We ran Stillinger-Weber (force field) on CdZn7S6Te2 (space group P3m1) and found that its conventional cell volume is 363.7 Å³ and its number of atoms in the cell is 16.
We ran DFT-LDA on SbInSeTe2 (space group R3m, no. 160) and found that its conventional cell volume (hexagonal axes) is 429.0 Å³ and its number of formula units Z is 3.
When V6CoPd (space group Pm-3, no. 200) is calculated with r²SCAN, the conventional cell volume is 103.9 Å³, the number of formula units Z is 1 and the volume per atom is 12.99 Å³.
When Li2BeGe (space group Imm2) is calculated with r²SCAN, the conventional cell volume (Z = 2) is 98.79 Å³.
When NbMnCo (space group Amm2, no. 38) is calculated with GGA-PBE, the conventional cell volume (24 atoms) is 312.0 Å³ and the volume per atom is 13.00 Å³.
When Zr2VAuN (space group P4/mmm, no. 123) is calculated with r²SCAN, the conventional cell volume (Z = 1) is 80.10 Å³.
We ran PBE+D3(BJ) on CuInO2 (space group P4mm, no. 99) and found that its conventional cell volume (Z = 1) is 49.05 Å³.
When Cu2CdSnTe3Se (space group Cm, no. 8) is calculated with r²SCANh, the conventional cell volume is 458.2 Å³ and the number of atoms in the cell is 16.
We ran r²SCAN on NbPd8Zn2 (space group C2/m, no. 12) and found that its conventional cell volume is 325.6 Å³ and its number of atoms in the cell is 22.
We ran r²SCAN on Cd2HgSeTe2 (space group I-4m2, no. 119) and found that its conventional cell volume is 397.7 Å³ and its number of formula units Z is 2.
When K2ScInO4 (space group P-6m2, no. 187) is calculated with PET-OMat-S (machine-learned potential), the conventional cell volume (Z = 2) is 233.1 Å³ and the volume per atom is 14.57 Å³.
We ran SCAN+rVV10 on Rb4HIBr2 (space group P2/m) and found that its conventional cell volume is 322.4 Å³, its number of formula units Z is 1 and its volume per atom is 40.30 Å³.